Calculated properties

We ran HSE06+D3 on β-lead dioxide and found that its unit cell volume is 81.36 Å³ and its number of formula units Z is 2.
When tetragonal Al2Sr (space group P4/nmm) is calculated with r2SCAN meta-GGA, the unit cell volume is 157.6 Å³ and the number of atoms in the cell is 6.
We ran r2SCAN meta-GGA on CmSb5O12 (space group R-3m) and found that its unit cell volume (hexagonal axes, 54 atoms) is 749.5 Å³ and its volume per atom is 13.88 Å³.
We ran PET-OMat-S (machine-learned potential) on tetragonal Mn2O12Sr4TiZr (space group I4/mmm) (remark: not the ground state) and found that its unit cell volume is 502.7 Å³ and its number of atoms in the cell is 40.
We ran PET-OMAD-S (machine-learned potential) on monoclinic P2PtSr (space group P2/m) and found that its unit cell volume (4 atoms) is 85.61 Å³ and its volume per atom is 21.40 Å³.
When carlinite (thallium(I) sulfide) is calculated with DFT (PBEsol), the unit cell volume (hexagonal axes, 81 atoms) is 2291 Å³ and the volume per atom is 28.28 Å³.
We ran PET-OMat-S (machine-learned potential) on TiCoSi (space group Pnma) and found that its unit cell volume is 156.5 Å³ and its number of atoms in the cell is 12.
When orthorhombic Al3CoCuNi (space group Amm2) is calculated with r2SCAN+rVV10, the unit cell volume is 146.6 Å³ and the number of formula units Z is 2.
We ran r2SCAN meta-GGA on hexagonal Ba5In3Sr (space group P63/mcm) and found that its unit cell volume is 763.7 Å³ and its number of formula units Z is 2.
We ran r2SCAN meta-GGA on monoclinic CuPtSe3 (space group C2/m) and found that its unit cell volume is 405.4 Å³ and its number of atoms in the cell is 20.
When cubic perovskite rubidium calcium bromide is calculated with r2SCAN meta-GGA, the unit cell volume is 183.5 Å³ and the number of formula units Z is 1.
We ran HISS on rhombohedral Cd4Se2SnTe3 (space group R3m) and found that its unit cell volume (hexagonal axes, Z = 3) is 791.4 Å³.
We ran r2SCAN+U on monoclinic lithium manganese borate (space group Cc) and found that its unit cell volume is 247.9 Å³ and its number of atoms in the cell is 24.
We ran HSE12s on tetragonal Pd4Si3Sr2Zn (space group P-4m2) and found that its unit cell volume (Z = 1) is 187.6 Å³.
When monoclinic copper(I) perrhenate (space group P2/c) is calculated with r2SCAN meta-GGA, the unit cell volume is 130.8 Å³ and the number of atoms in the cell is 12.
We ran MACE-MPA-0 (machine-learned potential) on monoclinic Al3Ni7 (space group C2/m) and found that its unit cell volume is 228.6 Å³ and its number of formula units Z is 2.
We ran r2SCAN+rVV10 on CuS (space group R-3m) and found that its unit cell volume (hexagonal axes) is 205.1 Å³ and its number of atoms in the cell is 12.
We ran r2SCAN meta-GGA on trigonal CuNiW2 (space group P-3) and found that its unit cell volume (80 atoms) is 1082 Å³.
We ran r2SCAN meta-GGA on rhombohedral Pb4SSe2Te (space group R3m) and found that its unit cell volume (hexagonal axes) is 719.7 Å³ and its number of atoms in the cell is 24.
We ran r2SCAN+rVV10 on trigonal Bi2Ca6S9 (space group P-3m1) and found that its unit cell volume (17 atoms) is 407.5 Å³.
When Sc2SnO4 (space group P21/c) is calculated with r2SCAN+rVV10, the unit cell volume is 777.3 Å³ and the number of formula units Z is 8.
When monoclinic Mg4NiO5 (space group P2/m) is calculated with r2SCAN+U, the unit cell volume (Z = 6) is 570.0 Å³.
We ran r2SCAN+rVV10 on monoclinic C8H10N2O3 (space group Cc) and found that its unit cell volume is 835.4 Å³, its number of atoms in the cell is 92 and its volume per atom is 9.080 Å³.
When rhombohedral C2HfNbW (space group R3m) is calculated with r2SCAN meta-GGA, the unit cell volume (hexagonal axes) is 194.8 Å³ and the number of atoms in the cell is 15.